DFT results

## (100) double perovskite InBa₂SbO₆ surface, outermost layer O, subsurface 2 Ba and, on the other side, outermost layer InSbO₄, subsurface O
r2SCAN results
mean surface energy γ: 1.19 J/m2
position of filled surface states above the valence band edge: 0.41 eV
empty surface state depth below E_C: 0.66 eV
azimuthally averaged mean surface stress (tensile > 0): 1.9 N/m

## intermetallic ScVFe₄ (F4̄3m)
r2SCAN results
density of states at the Fermi level: 0.71 per eV per atom

## intermetallic Hf₂CrRh (P4/mmm)
PBEsol results
longitudinal wave speed c_L in a polycrystal: 4.548 km/s
speed of sound (shear waves, polycrystal): 2.359 km/s
elastic Debye temperature θ_D: 309.7 K

## C₃₈H₁₂F₁₀N₄ (P1̄)
r2SCAN+rVV10 shifted to the HSE06 gap results
n(0): 2.08
high-frequency dielectric constant ε_∞: 4.35
589 nm refractive index: 3.04
Δn (long-wavelength limit): 0.808
589 nm birefringence: 2.669
photon energy hν at the 1 per micron onset of direct absorption: 2.11 eV

## Al₂SnTe (aluminum tin telluride) (I4̄2d)
PET-OMAD-S (machine-learned potential) results
remark: without LO-TO splitting
maximum zone-center phonon frequency (no LO-TO splitting): 337 cm^-1

## BiInSnBr₆ (bismuth indium tin bromide) (P3̄1c)
r2SCAN+rVV10 results
number of electrons in occupied 5s states per Sn atom: 2.0
tin 5s band centre (filled states only, valence band top at zero): -5.66 eV
number of electrons in occupied 5p states per Sn atom: 1.4
number of electrons in occupied 4p states per Br atom: 5.4
bromine 4p band centre (filled states only, valence band top at zero): -3.05 eV

## K₂MnBr₄ (potassium manganese bromide) (P2₁/m)
r2SCAN+U+rVV10 results
number of electrons in occupied 3p states per K atom: 6.0
potassium 3p band centre (filled states only, valence band top at zero): -12.27 eV
number of electrons in occupied 3d states per Mn atom: 5.2
manganese 3d band centre (filled states only, valence band top at zero): -2.82 eV
number of electrons in occupied 4p states per Br atom: 5.7
bromine 4p band centre (filled states only, valence band top at zero): -1.48 eV

## Ti₃GaH (titanium gallium hydride) (Pm3̄m)
r2SCAN results
number of electrons in occupied 1s states per H atom: 1.2
normalized first moment of the occupied H 1s projected density of states about E_F: -7.19 eV

## vacancy-ordered double perovskite cesium hexachlorotellurate(IV), (110) face, outermost layer half a layer of Cl, subsurface Cs₂TeCl₂
r2SCAN+rVV10 results
position of filled surface states above the valence band edge: 0.10 eV
directionally averaged tensile surface stress: 0.0 N/m

## TaO2Cl (Cmcm)
r2SCAN+rVV10 results
EFG tensor eigenvalue V_zz for Ta: -49.4 ×10²¹ V/m²
asymmetry parameter η of the Ta EFG tensor: 0.69
magnitude of e²qQ/h at the Ta site: 3786 MHz
frequency of the uppermost Ta NQR line: 770 MHz
EFG tensor eigenvalue V_zz for Cl: -12.1 ×10²¹ V/m²
asymmetry parameter η of the Cl EFG tensor: 0.60

## Ir in place of Ni at the interface of NiSi0.5Ge0.5(010) on Si0.5Ge0.5(001), 0.81×10¹⁴ per cm²
r2SCAN results
remark: an idealized interface; this method failed its lab check
interfacial segregation energy relative to bulk NiSi₀.₅Ge₀.₅: -0.33 eV

## NiMn₄O₈ (nickel manganese oxide) (C2/m), (100) face, outermost layer 2 O, subsurface Mn, from the bulk band edges
r2SCAN+U results
VBM depth below vacuum: 6.53 eV

## AlMgNS (P4/mmm)
r2SCAN results
volume per atom: 12.7 Å³ per atom

## NaBiMn₂Cl₈ (sodium bismuth manganese chloride) (P2/m)
r2SCAN+U+rVV10 results
average electron effective mass: 0.81 m₀

## Ba₂Au₄SnGe₃ (barium gold tin germanide) (P4̄m2)
r2SCAN results
5d-projected local density of states at the Fermi level per eV per barium atom: 0.42
5d-projected local density of states at the Fermi level per eV per gold atom: 0.12
5s-projected local density of states at the Fermi level per eV per tin atom: 0.068
5p-projected local density of states at the Fermi level per eV per tin atom: 0.43
4s-projected local density of states at the Fermi level per eV per germanium atom: 0.053
4p-projected local density of states at the Fermi level per eV per germanium atom: 0.55

## OsZr/amorphous HfO₂ interface
r2SCAN results
remark: a learned potential made the glass; this method failed a lab check: effective work function on HfO₂
effective work function (EWF): 3.63 eV

## RuSe₃O₉ (Cc)
r2SCAN results
bulk modulus: 37 GPa

## intermetallic Ti₅Nb (P6/mmm)
HSE06 results
remark: doubtful: the cell and its end members may not have kept one structure
alloy formation energy referenced to the P6/mmm phases of titanium and niobium: 30.68 meV per atom

## Sr4Al6MoO16 (I-4m2)
r2SCAN results
E above hull: 9 meV per atom
atomisation energy per atom: 6.15 eV atom⁻¹
calculated density: 3.38 g/cc

## cristobalite-type boron orthophosphate, Be_B
HSE06 results
remark: further charges may be stable
transition level ε(0/-) measured from the VBM: 1.31 eV
transition level ε(0/-) measured down from the CBM: 8.21 eV

## In3BN4 (P-43m), neutral H interstitial, 64-atom cell, from the pure elements
optB88-vdW results
remark: doubtful: it includes the strain energy of another functional's geometry
E_f: 0.02 eV

## YPt₂(100) covered by ZrPtGe(100)
r2SCAN+rVV10 results
closest atomic contact across the interface: 2.45 angstrom

## TaTiW2 (Fm-3m)
LDA results
electronic density of states near the Fermi level (within about 0.2 eV): 1.085 states/eV per atom
⟨v_F⟩: 5.692 10⁵ m/s

## Zn₄CdMg₃Si₆As₁₂S₂ (P1), gap: own, wavelength: 589, thickness: 500
r2SCAN with independent particles and r2SCANh's gap, at long wavelengths results
zero-frequency IPA refractive index n(0): 2.91
IPA birefringence Δn(0) in the static limit: 0.036

## MgRu₂Sb₂ (magnesium ruthenium antimonide) (I4/mmm)
r2SCAN results
reflectivity at 450 nm: 37 %
reflectivity at 550 nm: 46 %
reflectivity at 633 nm: 51 %
reflectivity at 650 nm: 51 %

## intermetallic NbMnPd₄ (C2/m)
r2SCAN + spin-orbit coupling results
MAE per unit volume: 0.20 MJ/m³
MCA energy: 0.12 meV per magnetic atom

## HfZrO₄ (hafnium zirconate) (Pc), Al_Zr–Si_Hf pair, long-range-ordered alloy
HSE06 results
transition level ε(0/-) measured from the VBM: 1.12 eV
transition level ε(0/-) measured down from the CBM: 4.46 eV

## MnMgGe₂O₆ (C2/c)
r2SCAN+U results
bulk modulus divided by modulus of rigidity: 1.98
v_l: 6.60 km/s
v_t: 3.62 km/s
Debye sound velocity v_D: 4.04 km/s
characteristic Debye temperature Θ: 534 K
minimum lattice thermal conductivity: 1.5 W m⁻¹ K⁻¹

## Tl₂PuCl₆ (thallium plutonium chloride) (C2/m)
r2SCAN+U results
net magnetization: 0.44 μB/atom

## 4H-carborundum, As_Si–Ti_Si pair
HSE06 results
remark: shallow levels aren't counted
maximum stable charge: 1 e
lowest stable charge state: 0 e

## RbCeNiF₆ (rubidium cerium nickel fluoride) (P3̄1c)
r2SCAN+U shifted to the HSE06 gap results
ordinary refractive index at 589 nm: 1.44
n_c(589 nm): 1.41

## Fr₂NaAlP₂ (francium sodium aluminum phosphide) (Ibam)
r2SCAN+rVV10 shifted to the HSE06 gap results
a-axis refractive index at 589 nm: 2.98
refractive index along the b axis at 589 nm: 2.86
n_c(589 nm): 3.03